Calculations on an yttrium monovacancy in double perovskite strontium yttrium tantalate with HSE06 yield a (3+/2+) CTL below the CBM of 4.33 eV and a (2+/+) CTL below the CBM of 4.14 eV.

Calculations on C on O's site in β-Mg2P2O7 (space group C2/m) (site 2c at 0 0 0.5) with r2SCAN with HSE06 band edges yield a (2+/+) CTL below the CBM of 6.37 eV, a (+/0) CTL above the VBM of 2.55 eV, a donor ionization energy (+/0) of 4.95 eV, an acceptor ionization energy (0/-) of 2.85 eV and a (0/-) CTL below the CBM of 4.65 eV.

Calculations on an oxygen interstitial in α-Ga₄GeO₈ with r2SCAN with HSE06 band edges yield a (2+/+) CTL below the CBM of 3.85 eV, a (+/0) CTL above the VBM of 1.49 eV, a donor ionization energy (+/0) of 2.76 eV, a (0/2-) CTL above the VBM of 2.49 eV and a (0/2-) CTL below the CBM of 1.75 eV.

Calculations on a substitutional lithium impurity at the tin site in tin monoxide (space group Pmn2₁, orthorhombic) with r2SCAN+rVV10 with HSE06 band edges (remark: further charges may be stable) yield a (+/-) CTL below the CBM of 1.99 eV.

Calculations on N on O's site in La2MgGeO6 (space group R-3) with r2SCAN with HSE06 band edges yield a (3+/2+) CTL below the CBM of 4.77 eV, an acceptor ionization energy (0/-) of 2.05 eV and a (0/-) CTL below the CBM of 3.94 eV.

Calculations on a silicon monovacancy in diopside (calcium magnesium metasilicate) (space group C2/c, monoclinic) with HSE06 yield a (2+/+) CTL below the CBM of 6.75 eV, a (+/0) CTL above the VBM of 2.05 eV, a donor ionization energy (+/0) of 4.96 eV, an acceptor ionization energy (0/-) of 2.30 eV and a (0/-) CTL below the CBM of 4.71 eV.